DFT (r2SCAN) predicts that Ag5GaAl6 [C2/m] has a real part of the dielectric constant at a wavelength of 633 nm of -21 and an imaginary dielectric function ε<sub>2</sub>(633 nm) of 20. DFT (r2SCAN) predicts that ScAu<sub>2</sub>Al [P6<sub>3</sub>/mmc] has a real part of the dielectric constant at a wavelength of 633 nm of 2.5 and an imaginary dielectric function ε<sub>2</sub>(633 nm) of 13. DFT (r2SCAN) gives V<sub>5</sub>TcSi<sub>2</sub> [P-4m2] a real part of the dielectric constant at a wavelength of 633 nm of 5.2 and an imaginary dielectric function ε<sub>2</sub>(633 nm) of 33. DFT (r2SCAN) predicts that SrAuZn [Pnma] has a real part of the dielectric constant at a wavelength of 633 nm of -2.0 and an imaginary dielectric function ε<sub>2</sub>(633 nm) of 14. r2SCAN+rVV10 predicts that BaIr<sub>4</sub>Bi<sub>12</sub> [Im-3] has a real part of the dielectric constant at a wavelength of 633 nm of 6.9 and an imaginary dielectric function ε<sub>2</sub>(633 nm) of 33. DFT (r2SCAN) predicts that ZrCuAl [Imma] has a real part of the dielectric constant at a wavelength of 633 nm of -4.3 and an imaginary dielectric function ε<sub>2</sub>(633 nm) of 18. DFT (r2SCAN) predicts that Mg2AgGa9 [P4/mmm] has a real part of the dielectric constant at a wavelength of 633 nm of -43 and an imaginary dielectric function ε<sub>2</sub>(633 nm) of 19. DFT (r2SCAN) gives La<sub>5</sub>In<sub>2</sub>Ga [Pbam] a real part of the dielectric constant at a wavelength of 633 nm of -4.2 and an imaginary dielectric function ε<sub>2</sub>(633 nm) of 23. DFT (r2SCAN) gives Mg2PtAl6 [P-3m1] a real part of the dielectric constant at a wavelength of 633 nm of -13 and an imaginary dielectric function ε<sub>2</sub>(633 nm) of 32. DFT (r2SCAN) predicts that MgRhGe [Pnma] has a real part of the dielectric constant at a wavelength of 633 nm of -4.4 and an imaginary dielectric function ε<sub>2</sub>(633 nm) of 17. DFT (r2SCAN) predicts that RhPdGa<sub>2</sub> [P4/mmm] has a real part of the dielectric constant at a wavelength of 633 nm of -1.8 and an imaginary dielectric function ε<sub>2</sub>(633 nm) of 12. DFT (r2SCAN) gives SrCuP<sub>2</sub> [Cmcm] a real part of the dielectric constant at a wavelength of 633 nm of 0.42 and an imaginary dielectric function ε<sub>2</sub>(633 nm) of 5.4. DFT (r2SCAN) predicts that SrPd<sub>3</sub>P [P4/nmm] has a real part of the dielectric constant at a wavelength of 633 nm of 2.0 and an imaginary dielectric function ε<sub>2</sub>(633 nm) of 18. DFT (r2SCAN) predicts that Ba<sub>2</sub>Cu<sub>4</sub>InGe<sub>3</sub> [P-4m2] has a real part of the dielectric constant at a wavelength of 633 nm of -5.8 and an imaginary dielectric function ε<sub>2</sub>(633 nm) of 12. DFT (r2SCAN) gives TiFe<sub>4</sub>Pd [F-43m] a real part of the dielectric constant at a wavelength of 633 nm of -6.0 and an imaginary dielectric function ε<sub>2</sub>(633 nm) of 26. DFT (r2SCAN) gives Cu<sub>4</sub>Zn<sub>5</sub> [I4/mmm] a real part of the dielectric constant at a wavelength of 633 nm of -11 and an imaginary dielectric function ε<sub>2</sub>(633 nm) of 14. DFT (r2SCAN) gives Mg2Pd2Zn3 [C2/m] a real part of the dielectric constant at a wavelength of 633 nm of -6.4 and an imaginary dielectric function ε<sub>2</sub>(633 nm) of 16. DFT (r2SCAN) predicts that ScAuGe [Pnma] has a real part of the dielectric constant at a wavelength of 633 nm of 9.8 and an imaginary dielectric function ε<sub>2</sub>(633 nm) of 27. DFT (r2SCAN) predicts that Cu<sub>5</sub>Au<sub>6</sub>Si [Immm] has a real part of the dielectric constant at a wavelength of 633 nm of -12 and an imaginary dielectric function ε<sub>2</sub>(633 nm) of 7.5. DFT (r2SCAN) predicts that Pd<sub>8</sub>Ga<sub>2</sub>Bi [C2/m] has a real part of the dielectric constant at a wavelength of 633 nm of -6.7 and an imaginary dielectric function ε<sub>2</sub>(633 nm) of 18. DFT (r2SCAN) predicts that SrLa4Ag5 [P4/mmm] has a real part of the dielectric constant at a wavelength of 633 nm of -3.0 and an imaginary dielectric function ε<sub>2</sub>(633 nm) of 11. DFT (r2SCAN) gives ScNiCuAl [F-43m] a real part of the dielectric constant at a wavelength of 633 nm of -3.8 and an imaginary dielectric function ε<sub>2</sub>(633 nm) of 11. DFT (r2SCAN) gives NiRuP<sub>4</sub> [P2/m] a real part of the dielectric constant at a wavelength of 633 nm of 19 and an imaginary dielectric function ε<sub>2</sub>(633 nm) of 13. DFT (r2SCAN) predicts that NiPt [P4/nmm] has a real part of the dielectric constant at a wavelength of 633 nm of -17 and an imaginary dielectric function ε<sub>2</sub>(633 nm) of 19.